Calculated properties

| Compound | Space group | Functional | Remark | Result |
|---|---|---|---|---|
| ZnBeSe2 | P3m1 | PET-OMat-S+D3(BJ) (machine-learned potential) | - | unit cell volume 78.54 Å³; number of formula units Z 1 |
| ordered Ba0.5Sr1.5Au3 | Amm2 | PBEsol | - | unit cell volume (20 atoms) 543.7 Å³ |
| In2Zn3GeO8 | Cm | PBEsol | - | unit cell volume 330.4 Å³; number of formula units Z 2 |
| hafnium(IV) oxide (HfO2) | P-3m1 | r2SCAN | - | unit cell volume 43.68 Å³; number of formula units Z 1; volume per atom 14.56 Å³ |
| AlMn2AgO4 | I-42m | PET-OMat-S (machine-learned potential) | not the ground state | unit cell volume 216.5 Å³; number of formula units Z 2 |
| AgNiCo | I4mm | r2SCAN | - | unit cell volume 77.81 Å³; number of atoms in the cell 6 |
| Fe4MnB2P | I4/mcm | CHGNet 0.3.0 (machine-learned potential) | - | unit cell volume (Z = 4) 305.7 Å³; volume per atom 9.552 Å³ |
| Ir2Au | Fd-3m | AM05 | - | unit cell volume (Z = 8) 384.7 Å³; volume per atom 16.03 Å³ |
| PdRh5Ta6 | Immm | r2SCAN | - | unit cell volume (24 atoms) 375.8 Å³ |
| barium zirconium selenide (BaZrSe3) | Pm-3m | WC | - | unit cell volume 140.5 Å³; number of atoms in the cell 5; volume per atom 28.10 Å³ |
| SnPdCu2 | P21/m | r2SCAN | - | unit cell volume (8 atoms) 118.2 Å³; volume per atom 14.77 Å³ |
| ordered Sr0.5Ca0.5AgF4 | I422 | SevenNet-l3i5 (machine-learned potential) | - | unit cell volume 365.2 Å³; number of atoms in the cell 24 |
| Zr2TiVN4 | P3m1 | r2SCAN+SOC | - | unit cell volume 84.36 Å³; number of atoms in the cell 8 |
| VTa2MoC2 | Pm | PBEsol | - | unit cell volume 75.30 Å³; number of formula units Z 1; volume per atom 12.55 Å³ |
| ZnCd2Se3 | P3m1 | PBE | - | unit cell volume (Z = 1) 165.0 Å³ |
| Mn3Hf2Ge | P63/mmc | r2SCAN | - | unit cell volume (12 atoms) 193.1 Å³ |